Calculated properties

Crystal; Space group; Theory; Result
monoclinic Ta₆O₁₃; #12; DFT (r2SCAN); ρλ figure of merit along the worst transport axis 184 ×10⁻¹⁶ Ω m²
orthorhombic TiZnSn; #38; DFT (r2SCAN); ρλ figure of merit along the worst transport axis 20.8 ×10⁻¹⁶ Ω m²
tetragonal La₅Ru₂Ge; #140; DFT (r2SCAN); ρλ figure of merit along the worst transport axis 25.2 ×10⁻¹⁶ Ω m²
tetragonal Ta₈Au; #139; DFT (r2SCAN); ρλ figure of merit along the worst transport axis 17.2 ×10⁻¹⁶ Ω m²
orthorhombic Fe₃Rh₃Pd₂; #71; DFT (r2SCAN); "ρλ figure of merit along the worst transport axis 17.7 ×10⁻¹⁶ Ω m²; degree of spin polarization of the current 68 %"
hexagonal Y₃Mg₃Pt₂Cu; #189; DFT (r2SCAN); ρλ figure of merit along the worst transport axis 25.0 ×10⁻¹⁶ Ω m²
triclinic MgAu₈Ga₂; #2; DFT (r2SCAN); ρλ figure of merit along the worst transport axis 18.4 ×10⁻¹⁶ Ω m²
BaMgGaSn2; I-4m2; DFT (r2SCAN); ρλ figure of merit along the worst transport axis 29.3 ×10⁻¹⁶ Ω m²
orthorhombic Sc₆Ru₅Ir; #71; DFT (r2SCAN); ρλ figure of merit along the worst transport axis 8.59 ×10⁻¹⁶ Ω m²
tetragonal TiVH₄; #123; DFT (r2SCAN); "ρλ figure of merit along the worst transport axis 28.3 ×10⁻¹⁶ Ω m²; degree of spin polarization of the current 25 %"
orthorhombic Au₅Al₄; #71; DFT (r2SCAN); ρλ figure of merit along the worst transport axis 22.9 ×10⁻¹⁶ Ω m²
ZnGe2As3; Cc; DFT (r2SCAN); ρλ figure of merit along the worst transport axis 60.7 ×10⁻¹⁶ Ω m²